Calculated properties

Compound	Symmetry	Method	Result
HfW2TiSi4	Pm, No. 6	PBEsol+DMFT	Sommerfeld coefficient 5.504 mJ/(mol K²)
Li4TaNb3O12	R3	r²SCAN	vibrational entropy S_vib at T = 50 K 14 J/(mol K); vibrational entropy S_vib at T = 100 K 66 J/(mol K); vibrational entropy S_vib at T = 200 K 214 J/(mol K); vibrational entropy S_vib at T = 298 K 350 J/(mol K); vibrational entropy S_vib at T = 600 K 646 J/(mol K); vibrational entropy S_vib at T = 1000 K 888 J/(mol K)
CuNiCo4S8	F-43m	r²SCAN	energy above the convex hull 2 meV per atom; atomisation energy per atom 4.17 eV atom⁻¹; DOS at E_F 0.42 per eV per atom; unenhanced Sommerfeld coefficient γ 13.9 mJ/(mol K²); volumetric mass density 4.93 g/cm³
Sr2Pd6GaAs	R-3m, No. 166	r²SCAN	energy above the convex hull 68 meV per atom; atomisation energy per atom 4.07 eV atom⁻¹; DOS at E_F 0.11 per eV per atom; unenhanced Sommerfeld coefficient γ 2.6 mJ/(mol K²); volumetric mass density 7.53 g/cm³